Calculated properties

According to MACE-MPA-0 (machine-learned potential), Y2AsTe in C2/m, no. 12 has a volume of the conventional unit cell of 216.2 Å³ and a number of atoms in the cell of 8.

According to r2SCAN+D4, Cd(NH2)I in Pmma, no. 51 has a unit cell volume of 186.1 Å³ and a number of formula units Z of 2.

According to r2SCAN, lithium chloride in P63mc, no. 186 has a cell volume (Z = 2) of 81.76 Å³.

At the rev-vdW-DF2 level, lead(IV) sulfide in Pa-3, no. 205 shows a cell volume V of 340.9 Å³, a number of atoms in the cell of 12 and a volume per atom of 28.41 Å³.

At the r2SCAN level, Cd3ZnTe4 in Pmm2, no. 25 shows a unit cell volume of 267.7 Å³, a number of formula units Z of 1 and a volume per atom of 33.47 Å³.

At the PBE level, Zn5S2Se3 in I-4m2, no. 119 shows a conventional cell volume of 443.8 Å³, a number of atoms in the cell of 20 and a volume per atom of 22.19 Å³.

According to PBEsol, Cd2TeS in P-4m2, no. 115 has a unit-cell volume of 117.0 Å³ and a number of formula units Z of 1.

According to r2SCAN, SnSi3C in Cm, no. 8 has a unit-cell volume of 352.9 Å³ and a number of formula units Z of 4.